Computed values

When tetragonal Ag1 As2 Ga3 S2 (P$\bar{4}$m2, #115) is calculated with HSE06, the unit cell volume (8 atoms) is 179.8 Å³ and the volume per atom is 22.47 Å³.
When rhombohedral ordered ZnS$_{0.25}$Te$_{0.75}$ (R3m, #160) is calculated with PET-OMat-S (machine-learned potential), the unit cell volume (hexagonal axes) is 651.8 Å³ and the number of atoms in the cell is 24.
When monoclinic ordered Hf$_{0.25}$Zr$_{0.75}$Si$_{0.75}$Ge$_{0.25}$ (Pm, #6) is calculated with MACE-MPA-0 (machine-learned potential), the unit cell volume (8 atoms) is 142.0 Å³.
When Zn2NBr (P3m1) is calculated with PBE+D3(BJ), the unit cell volume (4 atoms) is 70.57 Å³.
When orthorhombic Ag1 K3 Se1 (Pnma, #62) is calculated with r2SCAN+rVV10, the unit cell volume is 838.0 Å³ and the number of atoms in the cell is 20.
When CaWO4 (P2/c) is calculated with LDA, the unit cell volume (Z = 2) is 144.8 Å³.
We ran r2SCAN on tetragonal Na1 Nd1 O2 (I4$_{1}$/amd, #141) and found that its unit cell volume (16 atoms) is 246.4 Å³ and its volume per atom is 15.40 Å³.
We ran GFN1-xTB (tight binding) on Sn2GeSi5 (Cmm2) and found that its unit cell volume (16 atoms) is 377.9 Å³.
We ran PBE on wurtzite InP (P63mc) and found that its unit cell volume is 105.7 Å³ and its number of atoms in the cell is 4.
When tetragonal Ir1 Rh1 (I4$_{1}$/amd, #141) is calculated with r2SCAN, the unit cell volume is 111.4 Å³ and the number of formula units Z is 4.
When monoclinic Br8 Hf1 Th1 (C2, #5) is calculated with r2SCAN+rVV10, the unit cell volume is 651.6 Å³, the number of atoms in the cell is 20 and the volume per atom is 32.58 Å³.
When trigonal Al2 Ge1 Ru2 (P$\bar{3}$m1, #164) is calculated with PBEsol, the unit cell volume (5 atoms) is 76.44 Å³ and the volume per atom is 15.29 Å³.